First-principles data

* monoclinic CuBSeS (No. 9), Tb on the Cu site: r2SCAN with HSE06 band edges (remark: further charges may be stable) unpaired electrons outside 4f shells (charge +2) 0.00, unpaired electrons outside 4f shells (charge +1) 1, unpaired electrons outside 4f shells (charge 0) 0.00
* rhombohedral ErKO2 (No. 166), Er self-interstitial: r2SCAN with HSE06 band edges (remark: further charges may be stable) unpaired electrons outside 4f shells (charge +3) 0.00, unpaired electrons outside 4f shells (charge +2) 1, unpaired electrons outside 4f shells (charge +1) 2
* tetragonal Sr2BaF6 (No. 139), Sm on the Sr site: r2SCAN with HSE06 band edges unpaired electrons outside 4f shells (charge +1) 0.00, unpaired electrons outside 4f shells (charge 0) 1
* Mg3TeSe2 (Cc), Sm on Mg's site, site 4a at 0.03 0.24 0.5: r2SCAN+rVV10 with HSE06 band edges (remark: further charges may be stable) unpaired electrons outside 4f shells (charge +1) 0.00, unpaired electrons outside 4f shells (charge 0) 1
* monoclinic K3SmP2O8 (No. 11), vacant Sm site: r2SCAN with HSE06 band edges (remark: further charges may be stable; By its imaginary polar vibration the perfect crystal would distort at 0 K, and these numbers are for the undistorted form) unpaired electrons outside 4f shells (charge -2) 1, unpaired electrons outside 4f shells (charge -3) 0.00
* RTP (rubidium titanyl phosphate), Gd on the Rb site, site at 0.12 0.78 0.25, multiplicity 4, Wyckoff letter a: r2SCAN with HSE06 band edges (remark: further charges may be stable) unpaired electrons outside 4f shells (charge +2) 0.00, unpaired electrons outside 4f shells (charge +1) 1, unpaired electrons outside 4f shells (charge 0) 2
* orthorhombic CdHoCsTe3 (No. 63), Zr on the Ho site: r2SCAN+rVV10 with HSE06 band edges unpaired electrons outside 4f shells (charge +1) 0.00, unpaired electrons outside 4f shells (charge 0) 1, unpaired electrons outside 4f shells (charge -1) 2
* monoclinic MgSr2TeO6 (No. 12), Dy on the Sr site: r2SCAN with HSE06 band edges (remark: further charges may be stable) unpaired electrons outside 4f shells (charge +1) 0.00, unpaired electrons outside 4f shells (charge 0) 1
* orthorhombic SmCsSiS4 (No. 19), vacant Sm site: r2SCAN+rVV10 with HSE06 band edges (remark: further charges may be stable) unpaired electrons outside 4f shells (charge +2) 1, unpaired electrons outside 4f shells (charge +1) 0.00, unpaired electrons outside 4f shells (charge -1) 0.00, unpaired electrons outside 4f shells (charge -3) 0.00